B2 TiRh (Pm-3m) by GGA-PBEsol => cell volume (Z = 1) 29.13 Å³
tetragonal cerium dicarbide (#139) by MACE-MPA-0 (machine-learned potential) => unit cell volume 89.49 Å³, number of formula units Z 2, volume per atom 14.91 Å³
tetragonal PdRuSc2 (#123) by r2SCAN+SOC => unit cell volume 67.92 Å³, number of formula units Z 1
monoclinic GeSiSe3 (#12) by optB86b-vdW => cell volume 497.4 Å³, number of atoms in the cell 20
triclinic Cr3Co2Sr5O14 (#1) by PBE+U => unit cell volume 322.1 Å³, number of formula units Z 1
Bi6Ti3WO18 (P1) by r²SCAN => volume of the unit cell (28 atoms) 367.6 Å³
tetragonal CuPt14Mo (#123) by r²SCAN => unit cell volume 241.0 Å³, number of formula units Z 1
monoclinic IrFe2Rh6Ti3 (#12) by HSE (remark: doubtful: the cell isn't fully relaxed) => unit-cell volume (24 atoms) 333.9 Å³, volume per atom 13.91 Å³
orthorhombic VRbCl6 (#44) by GGA-PBEsol => volume of the unit cell (Z = 2) 462.2 Å³
monoclinic AgCs2P2O7 (#9) by r²SCAN => cell volume V (Z = 4) 945.1 Å³
PdAu6In2 (C2/m) by r²SCAN => unit cell volume (Z = 2) 322.2 Å³
MgC2O4·2H2O (Fddd) by r2SCAN+rVV10 => unit cell volume 1009 Å³, number of atoms in the cell 104, volume per atom 9.700 Å³
orthorhombic RuGe (#62) by r²SCAN => unit cell volume (8 atoms) 117.6 Å³
monoclinic Mo2W2Ta (#8) by GGA-PBE => unit cell volume (10 atoms) 163.2 Å³
orthorhombic HgCa3 (#62) by r2SCAN+rVV10 => unit cell volume (16 atoms) 552.5 Å³
rhombohedral Zn2Pb2SSe3 (#160) by GGA-PBEsol => unit cell volume (hexagonal axes) 662.2 Å³, number of formula units Z 3, volume per atom 27.59 Å³